According to HSE06, monoclinic In3AsSe3 in Cm has an electron complexity factor (HSE06) of 1, a me* (HSE06, lightest direction) of 0.10 m₀, a maximum eigenvalue of the electron effective mass tensor at the HSE06 level of 0.16 m₀, a smallest HSE06-calculated vertical energy difference between the electron band and the next band near the CB edge of 1.03 eV, an assured Nv*K* for electrons (HSE06) of 1 and an assured electron DOS mass mde calculated with the HSE06 hybrid functional of 0.12 m₀.